Simulation summary

When monoclinic lanthanum oxyorthosilicate is calculated with DD-RSH-CAM with spin-orbit coupling, the theoretical smallest vertical gap relative to the band gap E$_g$, both from DD-RSH-CAM is 0.05 eV.

We ran DD-RSH-CAM with spin-orbit coupling on tetragonal PZT 50/50 (P4mm) and found that its theoretical smallest vertical gap relative to the band gap E$_g$, both from DD-RSH-CAM is 0.46 eV.

We ran DD-RSH-CAM on AlF3 (Cmcm) and found that its theoretical smallest vertical gap relative to the band gap E$_g$, both from DD-RSH-CAM is 0.00 eV.